{"formula": "PtPdNi2Ge4", "sg": "Pm, #6", "xc": "DFT (PBEsol)", "average DOS within approximately ±0.2 eV of the Fermi level [states/eV per atom]": 0.305}
{"formula": "rock salt indium monotelluride", "case": "-3% isotropic strain within the (111) plane", "xc": "DFT (PBEsol)", "average DOS within approximately ±0.2 eV of the Fermi level [states/eV per atom]": 0.436, "average Fermi velocity [10⁵ m/s]": 10.39, "directionally averaged bare plasma frequency [eV]": 6.999, "Drude plasma frequency for light polarized in the basal plane [eV]": 6.904, "Drude ħω_p (c-axis component) [eV]": 7.186, "(ρλ)_avg over directions [10⁻¹⁶ Ω m²]": 11.36}